Computed values

DFT (PBEsol) run on Li2SnPb3Cl10 (#1) finished: conventional cell volume = 450.9 Å³, number of formula units Z = 1
DFT (LDA) run on ScTiN (#187) finished: conventional cell volume = 79.11 Å³, number of atoms in the cell = 6, volume per atom = 13.18 Å³